We ran r2SCAN on Sc₂InB₂ (space group Cmmm, No. 65) and found that its resistivity–mean free path product along the worst axis is 21.4 ×10⁻¹⁶ Ω m².
We ran r2SCAN+U on MoO₂ (space group Pnma, No. 62) and found that its resistivity–mean free path product along the worst axis is 438 ×10⁻¹⁶ Ω m² and its current spin polarisation P is 100 %.
We ran r2SCAN on BaYPt₂Ga₂ (space group P3̄m1, No. 164) and found that its resistivity–mean free path product along the worst axis is 40.8 ×10⁻¹⁶ Ω m².
We ran r2SCAN on La₂Ru₃ (space group Fdd2, No. 43) and found that its resistivity–mean free path product along the worst axis is 87.0 ×10⁻¹⁶ Ω m².